Calculated properties

Within r2SCAN+rVV10, HfTe [No. 129] is found to have a net moment of 0.00 μB/formula unit.